compound & space group & method & result \\
\hline
Zr-Al compound Zr2Al3 & #83 & r²SCAN-L & unit cell volume (10 atoms) 184.4 Å³; volume per atom 18.44 Å³ \\
Rb2ZnGeTe4 & I-42m & LDA & unit cell volume (16 atoms) 505.1 Å³; volume per atom 31.57 Å³ \\
perite BiPbO2Cl & - & LAK & unit cell volume (20 atoms) 416.4 Å³ \\
Pd-Ag compound Pd8Ag & #12 & PBEsol & unit cell volume 265.3 Å³; number of atoms in the cell 18 \\
scandium magnesium nitride (Sc3MgN) & #11 & r2SCAN & unit cell volume (10 atoms) 191.5 Å³; volume per atom 19.15 Å³ \\
magnesium tin phosphide (MgSn2P2) & #166 & r²SCAN+rVV10 & unit cell volume (hexagonal axes, 15 atoms) 330.2 Å³ \\
lithium magnesium fluoride (Li2MgF4) & #65 & PET-MAD-S 1.6+D3(BJ) (machine-learned potential) & unit cell volume (14 atoms) 137.6 Å³; volume per atom 9.831 Å³ \\
MgCdHgS3 & Imm2 & HSE06 & unit cell volume (Z = 2) 296.3 Å³ \\